Simulation summary

Task: estimate the DFT (r2SCAN) result for Na2HgF6 (sodium mercury fluoride) [P-1].
Answer: unit cell volume (18 atoms) 261.0 Å³ and volume per atom 14.50 Å³

Task: estimate the DFT (r2SCAN) result for the Ca-Pd-Cu-Sn compound CaPd4CuSn2 [R-3m].
Answer: cell volume V (hexagonal axes, Z = 3) 431.3 Å³

Q: What does DFT (LDA) give for B1 BrRb?
A: The cell volume is 296.7 Å³ and the number of atoms in the cell is 8.

Q: What does rev-vdW-DF2 give for AsNaSe2 [Cc]?
A: The cell volume V is 416.6 Å³ and the number of formula units Z is 4.